compound & symmetry & functional & volume of the unit cell [Å³] & number of atoms in the cell & volume per atom [Å³] \\
\hline
BaZrTeO6 & P-6c2 & DFT-r2SCAN & 291.6 & 18 & 16.20 \\